First-principles data

Q: What does HSE give for Y3LuB4 (yttrium lutetium boride) (space group Cm)?
A: The unit cell volume (16 atoms) is 288.3 Å³ and the volume per atom is 18.02 Å³.

Q: What does SevenNet-0 (machine-learned potential) give for La2YScO6 (space group P1)?
A: The unit cell volume (20 atoms) is 318.4 Å³ and the volume per atom is 15.92 Å³.

Q: What does r²SCAN give for CuAgBe4 intermetallic (space group F-43m)?
A: The unit cell volume (24 atoms) is 235.9 Å³.

Task: estimate the GGA-PBEsol result for Rb2VF2Cl4 (space group C2/m).
Answer: unit cell volume 451.9 Å³ and number of atoms in the cell 18

Q: What does GGA-PBE give for Ti2CN (space group P4/mmm)?
A: The unit cell volume is 39.40 Å³ and the number of formula units Z is 1.

Q: What does PET-OMat-S+D3(BJ) (machine-learned potential) give for Ti3Fe5RuSiGe2 (space group Cm)?
A: The unit cell volume (24 atoms) is 284.5 Å³.

Task: estimate the r²SCAN result for GdY3S3 (gadolinium yttrium sulfide) (space group Pm-3m).
Answer: unit cell volume 166.5 Å³ and number of formula units Z 1

Task: estimate the HSE result for Cd3PbSe4 (cadmium lead selenide) (space group R3m).
Answer: unit cell volume (hexagonal axes, Z = 3) 753.7 Å³